First-principles data

## scheelite-type LuVO4 (I41/a), neutral O vacancy, O-rich
r2SCAN results
E_f: 5.21 eV

## ordered BaCd2PSb0.5As0.5 (I4mm)
HSE06 results
computed bandgap energy: 0.74 eV

## NaCaLuF6 (P3)
PBEsol results
softest optical mode frequency at q = 0 (negative if unstable): 72.12 cm⁻¹
direction-averaged optical dielectric constant: 2.449
static refractive index n(0) averaged over directions: 1.565
ne − no: 0.031

## Rb2PtAs2 (Cmcm), (010) surface, ending in Rb over 2 As
r2SCAN+rVV10 results
remark: The ionisation energy lies outside the usual range, so it may be wrong
out-of-plane displacement of outer rubidium atoms (positive away from the slab centre): -0.05 Å

## SrPdWO6 (P312)
r2SCAN results
remark: without LO-TO splitting
highest optical phonon frequency at Γ: 774 cm⁻¹

## ordered In0.6Ga0.4P0.4As0.6 (Imm2)
PET-OMat-S (machine-learned potential) results
bulk modulus: 56 GPa

## BeHg3S4 (I-42m), ε_biax = +1% in the (001) plane, all other strains zero
r2SCAN results
softest optical mode frequency at q = 0 (negative if unstable): 29.23 cm⁻¹

## Y2Ru3Ir(10-11) surface (P63/mmc), top layer Ir, then YRu
r2SCAN results
electron work function: 3.57 eV

## ordered GaTa0.5Nb0.5O4 (Cmmm)
LDA results
computed smallest valence-to-conduction band gap at the same k-point: 1.624 eV

## TiPtS2Se2 (P-3m1)
HSE06+D3(BJ) results
computed bandgap energy: 0.00 eV

## cotunnite-type MnF2 (Pnma)
r2SCAN+U results
one-dimensional rms displacement of Mn atoms at 298 K: 0.093 Å
one-dimensional rms displacement of F atoms at 298 K: 0.109 Å

## SbI3Br2Cl6 (P-1)
r2SCAN+D3(BJ) results
maximum distance from Br to its first-shell neighbors: 2.507 Å

## CsNa2PS4 (I-42m)
r2SCAN+rVV10 results
5p orbital population per Cs atom (occupied states): 6.0
centroid of the occupied Cs 5p PDOS (E_VBM = 0): -7.18 eV
3p orbital population per P atom (occupied states): 2.8
3p orbital population per S atom (occupied states): 4.9
centroid of the occupied S 3p PDOS (E_VBM = 0): -1.62 eV

## SrLaNiRuO6 (Pc), T = 600 K
r2SCAN+U results
a-axis phonon thermal conductivity κph: 2.2 W/m·K
κph ∥ b: 2.0 W/m·K
κL,c: 2.2 W/m·K

## ZnGa2SeSTe2 (P1), -3% biaxial strain in the (100) plane
PBEsol results
remark: doubtful
static dielectric constant ε0: 12.4

## MnP-type PtSi
r2SCAN results
average Pt Bader charge: -1.15 e
average Si Bader charge: 1.15 e

## Cs2LiAlCl6 (Fm-3m), P = 0.5 GPa
evGW0@r2SCAN results
computed smallest valence-to-conduction band gap at the same k-point: 7.201 eV

## ordered AgBiSe0.5S1.5(010) surface (Imm2)
HSE06, as a correction to r2SCAN+rVV10 results
remark: the crystal distorts in a learned potential
surface ionisation energy (IE) of the most stable crystal face calculated with HSE06: 4.51 eV
surface electron affinity (EA) from the HSE06 hybrid functional: 4.04 eV

## C10H12ClN3O3S (Cc)
r2SCAN+rVV10 results
energy offset between the first and second valence bands: 0.06 eV

## Ba4Sn2Bi5 (I4/mmm)
r2SCAN results
second-largest principal plasma energy ħω_p as a fraction of the largest: 1
solar absorptance αs (flat surface): 36 %
T_vis (daylight, 10 nm thick film): 63 %
−Re(ε)/Im(ε) at a wavelength of 633 nm: 0.95
R at 633 nm: 68 %
reflectivity difference ΔR between polarisations at λ = 633 nm: 53 points

## C12H24AgI3S6 (C2/m)
r2SCAN+rVV10 shifted to the HSE06 gap results
computed absorption onset energy minus bandgap: 0.38 eV
direct absorption onset at α = 10 μm⁻¹: 3.57 eV
optical absorption coefficient for vertical transitions at a wavelength of 589 nm: 0.76 per μm
η_max of an ideal 0.5 μm thick solar cell (direct transitions only): 5.0 %

## BaAu2SnSeS3 (P1)
r2SCAN and r2SCAN+rVV10 results
static dielectric constant ε0: 12.0

## SrCoPdGe2 (I-4m2)
r2SCAN results
bulk resistivity times mean free path along the axis where the product is largest: 25.6 ×10⁻¹⁶ Ω m²

## ordered Sn0.5Si0.5O2 (Cmmm), neutral H_i, 24-atom supercell, elemental reference states
vdW-DF3-opt2 results
E_f: 1.68 eV

## Ca3NiC4 (C2/m)
r2SCAN results
free-carrier plasma frequency: 2.99 eV
Fermi velocity vF (rms): 3.70 ×10⁵ m/s
λ × ρ0: 22.4 ×10⁻¹⁶ Ω m²
smallest principal plasma frequency: 2.33 eV
largest intraband plasma frequency: 3.54 eV
ρ × λ (best axis): 17.3 ×10⁻¹⁶ Ω m²

## Be2Si2As3P (C2), (11-1) surface, ending in SiAs over BeAs, from the bulk band edges
HSE06 results
E_vac − E_VBM: 5.68 eV

## BaNi2SnSb (P4/nmm)
r2SCAN results
dNN(Ni–Sb): 2.60 Å
dNN(Ni–Sn): 2.64 Å
dNN(Ba–Ni): 3.43 Å

## Tl2HgSnTe4(100) surface (I-42m)
r2SCAN results
specific surface energy: 0.18 J m⁻²

## ZnAu2F8 (P21/c), S on F's site, site 4e at 0.44 0.7 0.28
r2SCAN with HSE06 band edges results
ZPL position for hole capture by a center of charge -1: 3.27 eV
Franck–Condon relaxation energy on hole trapping by the -1 charge state: 0.92 eV
average phonon energy for hole capture in charge state -1: 27 meV
HR factor S, lower limit (h⁺ capture, charge state -1): 33.5
classical barrier for nonradiative hole capture in charge state -1: 1.51 eV
photoluminescence peak energy for radiative recombination of a valence-band hole with the defect in charge state -1: 2.35 eV

## Mg4Ir3Cu (I4/mmm)
r2SCAN results
shear modulus: 60.8 GPa
Young's modulus: 158 GPa
Poisson's coefficient ν: 0.30
density ρ: 10.4 g/cm^3
bulk modulus: 135 GPa
universal anisotropy index A^U: 1.7

## θ-CuGa2 (P4/mmm), (001) surface, 5.8 Å film
r2SCAN results
⟨dNN⟩: 2.616 Å
film thickness (nucleus to nucleus): 3.396 Å
minimum interatomic distance: 2.616 Å

## ZnO (P63mc)
LDA results
softest optical mode frequency at q = 0 (negative if unstable): 65.12 cm⁻¹